Computed values

Sr$_3$BaS$_2$H$_4$ (Cm) by r2SCAN-L => volume of the unit cell 440.2 Å³, number of formula units Z 2, volume per atom 22.01 Å³
scandium tungsten silicide (ScW$_2$Si$_2$) (P4/mbm) by hybrid DFT (HSE06) => volume of the unit cell (10 atoms) 151.8 Å³
A-type Y$_2$O$_3$ by CHGNet 0.3.0 (machine-learned potential) => volume of the unit cell 69.38 Å³, number of formula units Z 1
full-Heusler GaVMn$_2$ by DFT-PBE => volume of the unit cell (Z = 4) 196.6 Å³